formula	symmetry	theory	result
MgAgIn2 intermetallic	R-3m, No. 166	DFT (r2SCAN)	Ag 4d PDOS per atom integrated over occupied states 9.8; occupied Ag 4d band centre relative to E_F -5.15 eV; In 5s PDOS per atom integrated over occupied states 1.4; occupied In 5s band centre relative to E_F -5.29 eV; In 5p PDOS per atom integrated over occupied states 2.4; occupied In 5p band centre relative to E_F -3.16 eV
Ba4Se2IBr	P2/m	r²SCAN+rVV10	Ba 5p PDOS per atom integrated over occupied states 6.0; occupied Ba 5p band centre relative to E_F -14.97 eV; Se 4p PDOS per atom integrated over occupied states 5.4; occupied Se 4p band centre relative to E_F -3.93 eV; I 5p PDOS per atom integrated over occupied states 5.7; occupied I 5p band centre relative to E_F -5.72 eV
La8CoRh3 intermetallic	R-3m, No. 166	DFT (r2SCAN)	La 5d PDOS per atom integrated over occupied states 2.1; occupied La 5d band centre relative to E_F -1.70 eV; La 4f PDOS per atom integrated over occupied states 0.2; occupied La 4f band centre relative to E_F -1.93 eV; Co 3d PDOS per atom integrated over occupied states 8.0; occupied Co 3d band centre relative to E_F -1.63 eV
Cu2MgMn4(PO4)6	P1, No. 1	r²SCAN+U	O 2p PDOS per atom integrated over occupied states 5.1; centroid of the occupied O 2p PDOS (E_VBM = 0) -3.51 eV
strontium indium phosphide Sr6In2P	P2_1/c, No. 14	DFT (r2SCAN)	In 5s PDOS per atom integrated over occupied states 1.7; occupied In 5s band centre relative to E_F -5.03 eV; In 5p PDOS per atom integrated over occupied states 3.3; occupied In 5p band centre relative to E_F -0.86 eV; P 3p PDOS per atom integrated over occupied states 5.0; occupied P 3p band centre relative to E_F -2.28 eV
TiPd8Al2 intermetallic	C2/m, No. 12	DFT (r2SCAN)	Ti 3d PDOS per atom integrated over occupied states 2.6; occupied Ti 3d band centre relative to E_F -2.41 eV; Pd 4d PDOS per atom integrated over occupied states 9.3; occupied Pd 4d band centre relative to E_F -3.11 eV; Al 3p PDOS per atom integrated over occupied states 2.1; occupied Al 3p band centre relative to E_F -3.92 eV
Fe3Pd2Pt2	C2/m	DFT (r2SCAN)	Fe 3d PDOS per atom integrated over occupied states 6.5; occupied Fe 3d band centre relative to E_F -3.31 eV; Pd 4d PDOS per atom integrated over occupied states 9.3; occupied Pd 4d band centre relative to E_F -3.08 eV; Pt 5d PDOS per atom integrated over occupied states 9.1; occupied Pt 5d band centre relative to E_F -3.58 eV
potassium strontium neptunium oxide K4SrNp3O12	Im-3m, No. 229	r²SCAN+U	K 3p PDOS per atom integrated over occupied states 6.0; centroid of the occupied K 3p PDOS (E_VBM = 0) -11.96 eV; Np 6d PDOS per atom integrated over occupied states 1.7; centroid of the occupied Np 6d PDOS (E_VBM = 0) -3.01 eV; Np 5f PDOS per atom integrated over occupied states 3.6; centroid of the occupied Np 5f PDOS (E_VBM = 0) -1.29 eV
La4Pd3Au intermetallic	Pmm2, No. 25	DFT (r2SCAN)	La 5d PDOS per atom integrated over occupied states 2.1; occupied La 5d band centre relative to E_F -2.09 eV; La 4f PDOS per atom integrated over occupied states 0.2; occupied La 4f band centre relative to E_F -2.17 eV; Pd 4d PDOS per atom integrated over occupied states 9.2; occupied Pd 4d band centre relative to E_F -3.32 eV
Zr5Ru4In intermetallic	P4/mmm, No. 123	DFT (r2SCAN)	In 5p PDOS per atom integrated over occupied states 2.3; occupied In 5p band centre relative to E_F -2.89 eV
CaPd5Bi2 intermetallic	I4/mmm, No. 139	DFT (r2SCAN)	Pd 4d PDOS per atom integrated over occupied states 9.5; occupied Pd 4d band centre relative to E_F -2.63 eV; Bi 6s PDOS per atom integrated over occupied states 1.8; occupied Bi 6s band centre relative to E_F -10.94 eV; Bi 6p PDOS per atom integrated over occupied states 3.1; occupied Bi 6p band centre relative to E_F -3.74 eV
CoNi5Zn4 intermetallic	P4/mmm, No. 123	DFT (r2SCAN)	Co 3d PDOS per atom integrated over occupied states 7.7; occupied Co 3d band centre relative to E_F -3.14 eV; Ni 3d PDOS per atom integrated over occupied states 9.0; occupied Ni 3d band centre relative to E_F -1.89 eV; Zn 3d PDOS per atom integrated over occupied states 10; occupied Zn 3d band centre relative to E_F -7.48 eV
Mg2CdBr6·12H2O	R-3, No. 148	r²SCAN+rVV10	Cd 4d PDOS per atom integrated over occupied states 10; centroid of the occupied Cd 4d PDOS (E_VBM = 0) -6.54 eV; O 2p PDOS per atom integrated over occupied states 5.1; centroid of the occupied O 2p PDOS (E_VBM = 0) -4.25 eV; H 1s PDOS per atom integrated over occupied states 0.4; centroid of the occupied H 1s PDOS (E_VBM = 0) -7.11 eV
Ti3VNi2 intermetallic	Pmma, No. 51	DFT (r2SCAN)	Ti 3d PDOS per atom integrated over occupied states 3.0; occupied Ti 3d band centre relative to E_F -1.87 eV; V 3d PDOS per atom integrated over occupied states 4.0; occupied V 3d band centre relative to E_F -1.41 eV; Ni 3d PDOS per atom integrated over occupied states 8.8; occupied Ni 3d band centre relative to E_F -2.53 eV
ScTiCu4ZnAl	P4/mmm	DFT (r2SCAN)	Zn 3d PDOS per atom integrated over occupied states 10; occupied Zn 3d band centre relative to E_F -7.21 eV; Al 3p PDOS per atom integrated over occupied states 3.0; occupied Al 3p band centre relative to E_F -3.37 eV
Zr4CO	P2/m, No. 10	DFT (r2SCAN)	Zr 4d PDOS per atom integrated over occupied states 2.8; occupied Zr 4d band centre relative to E_F -1.88 eV; C 2p PDOS per atom integrated over occupied states 3.3; occupied C 2p band centre relative to E_F -3.42 eV; O 2p PDOS per atom integrated over occupied states 4.9; occupied O 2p band centre relative to E_F -6.76 eV
Li7USe6	R3	DFT (r2SCAN)	U 6d PDOS per atom integrated over occupied states 2.7; U 5f PDOS per atom integrated over occupied states 2.9; centroid of the occupied U 5f PDOS (E_VBM = 0) -0.60 eV; Se 4p PDOS per atom integrated over occupied states 4.9; centroid of the occupied Se 4p PDOS (E_VBM = 0) -1.45 eV
ZnGaON	Pmc2_1, No. 26	DFT (r2SCAN)	Zn 3d PDOS per atom integrated over occupied states 10; centroid of the occupied Zn 3d PDOS (E_VBM = 0) -5.03 eV; Ga 4s PDOS per atom integrated over occupied states 0.7; centroid of the occupied Ga 4s PDOS (E_VBM = 0) -7.03 eV; Ga 4p PDOS per atom integrated over occupied states 0.9; centroid of the occupied Ga 4p PDOS (E_VBM = 0) -3.87 eV
Ca3AgIn intermetallic	Cmcm, No. 63	DFT (r2SCAN)	Ag 4d PDOS per atom integrated over occupied states 9.9; occupied Ag 4d band centre relative to E_F -4.69 eV; In 5s PDOS per atom integrated over occupied states 1.7; occupied In 5s band centre relative to E_F -5.28 eV; In 5p PDOS per atom integrated over occupied states 3.5; occupied In 5p band centre relative to E_F -1.23 eV
cesium potassium copper sulfide CsK2CuS2	Pnnm, No. 58	r²SCAN+rVV10	Cs 5p PDOS per atom integrated over occupied states 6.0; centroid of the occupied Cs 5p PDOS (E_VBM = 0) -8.78 eV; K 3p PDOS per atom integrated over occupied states 6.0; centroid of the occupied K 3p PDOS (E_VBM = 0) -13.91 eV; Cu 3d PDOS per atom integrated over occupied states 9.8; centroid of the occupied Cu 3d PDOS (E_VBM = 0) -1.46 eV
IrGa2Al6	P-62m	DFT (r2SCAN)	Al 3p PDOS per atom integrated over occupied states 1.9; occupied Al 3p band centre relative to E_F -4.37 eV
lanthanum yttrium indium oxide La2YInO	P4/mmm, No. 123	r²SCAN+rVV10	In 5s PDOS per atom integrated over occupied states 1.1; occupied In 5s band centre relative to E_F -5.55 eV; In 5p PDOS per atom integrated over occupied states 2.2; occupied In 5p band centre relative to E_F -1.61 eV; O 2p PDOS per atom integrated over occupied states 4.7; occupied O 2p band centre relative to E_F -5.76 eV
C14H17N3O2	P-1, No. 2	r²SCAN+rVV10	N 2p PDOS per atom integrated over occupied states 3.8; centroid of the occupied N 2p PDOS (E_VBM = 0) -4.24 eV
Tl2NpW3O12	R-3m	r²SCAN+U	Tl 6s PDOS per atom integrated over occupied states 1.9; centroid of the occupied Tl 6s PDOS (E_VBM = 0) -3.78 eV; Tl 6p PDOS per atom integrated over occupied states 0.4; centroid of the occupied Tl 6p PDOS (E_VBM = 0) -3.24 eV; Np 6d PDOS per atom integrated over occupied states 1.4; centroid of the occupied Np 6d PDOS (E_VBM = 0) -3.95 eV
LaNi2GaSn	P4/nmm	DFT (r2SCAN)	Sn 5p PDOS per atom integrated over occupied states 3.0; occupied Sn 5p band centre relative to E_F -2.78 eV
barium thorium fluoride BaThF6	P-1, No. 2	DFT (r2SCAN)	F 2p PDOS per atom integrated over occupied states 5.6; centroid of the occupied F 2p PDOS (E_VBM = 0) -1.18 eV
Sr2CaSn9	P4/mmm	DFT (r2SCAN)	Sn 5s PDOS per atom integrated over occupied states 1.7; occupied Sn 5s band centre relative to E_F -6.87 eV; Sn 5p PDOS per atom integrated over occupied states 2.7; occupied Sn 5p band centre relative to E_F -2.63 eV
K3Au3Bi2 intermetallic	R-3m, No. 166	r²SCAN+rVV10	K 3p PDOS per atom integrated over occupied states 6.0; centroid of the occupied K 3p PDOS (E_VBM = 0) -14.64 eV; Au 5d PDOS per atom integrated over occupied states 9.8; centroid of the occupied Au 5d PDOS (E_VBM = 0) -3.66 eV; Bi 6s PDOS per atom integrated over occupied states 1.8; centroid of the occupied Bi 6s PDOS (E_VBM = 0) -10.47 eV
La2MgCo9 intermetallic	R3m, No. 160	DFT (r2SCAN)	La 5d PDOS per atom integrated over occupied states 2.8; occupied La 5d band centre relative to E_F -2.77 eV; La 4f PDOS per atom integrated over occupied states 0.2; occupied La 4f band centre relative to E_F -1.84 eV; Co 3d PDOS per atom integrated over occupied states 7.8; occupied Co 3d band centre relative to E_F -2.50 eV
Cs3Rb3VI8	R-3m	r²SCAN+U+rVV10	Cs 5p PDOS per atom integrated over occupied states 6.0; centroid of the occupied Cs 5p PDOS (E_VBM = 0) -7.98 eV; Rb 4p PDOS per atom integrated over occupied states 6.0; centroid of the occupied Rb 4p PDOS (E_VBM = 0) -10.44 eV; V 3d PDOS per atom integrated over occupied states 3.6; centroid of the occupied V 3d PDOS (E_VBM = 0) -0.53 eV
V2Rh9Al	P4/mmm	DFT (r2SCAN)	V 3d PDOS per atom integrated over occupied states 3.7; occupied V 3d band centre relative to E_F -2.34 eV; Rh 4d PDOS per atom integrated over occupied states 8.2; occupied Rh 4d band centre relative to E_F -3.00 eV; Al 3p PDOS per atom integrated over occupied states 2.1; occupied Al 3p band centre relative to E_F -3.91 eV
titanium niobium zinc carbide Ti2Nb4Zn3C3	C2/c, No. 15	DFT (r2SCAN)	Ti 3d PDOS per atom integrated over occupied states 2.9; occupied Ti 3d band centre relative to E_F -2.18 eV; Nb 4d PDOS per atom integrated over occupied states 4.2; occupied Nb 4d band centre relative to E_F -2.76 eV; Zn 3d PDOS per atom integrated over occupied states 9.9; occupied Zn 3d band centre relative to E_F -6.81 eV